Calculated properties

Crystal  Space group  Functional  Result
K2ThCu2S4  C2/m, monoclinic  HISS  unit cell volume (Z = 2) 420.4 Å³
Ba3SrZn2As2Sb2  Pm, monoclinic  GGA-PBEsol  volume of the unit cell 327.2 Å³; number of formula units Z 1
Hf2Ni12Si7  P-3, trigonal  MACE-MPA-0 (machine-learned potential)  cell volume V 261.5 Å³; number of formula units Z 1; volume per atom 12.45 Å³
SbS  P63/mmc  r²SCAN  unit cell volume 90.34 Å³; number of formula units Z 2
PbSc2NbO6  R32, rhombohedral  GGA-PBE  conventional cell volume (hexagonal axes) 399.4 Å³; number of atoms in the cell 30
Fe2Ga  Cmmm, orthorhombic  PET-OMat-S (machine-learned potential)  cell volume V (6 atoms) 75.95 Å³; volume per atom 12.66 Å³
YScTe2  P-3m1, trigonal  r²SCAN  unit-cell volume (4 atoms) 110.8 Å³; volume per atom 27.69 Å³
AuAlSiSe4  I-4, tetragonal  r²SCAN+D3(BJ)+SOC  unit cell volume (14 atoms) 330.0 Å³; volume per atom 23.57 Å³
PdSe (palladium(II) selenide)  P42/mbc, tetragonal  GGA-PBE  cell volume 985.9 Å³; number of atoms in the cell 48; volume per atom 20.54 Å³
Hf2NbWO8  P1, triclinic  PET-MAD-S 1.6 (machine-learned potential)  unit cell volume (Z = 1) 132.5 Å³; volume per atom 11.04 Å³
Rb2ThF6  P-62m, hexagonal  r²SCAN+rVV10  cell volume V (Z = 1) 152.5 Å³
NaBaPO4  I-4, tetragonal  GGA-PBE  unit-cell volume 225.5 Å³; number of atoms in the cell 14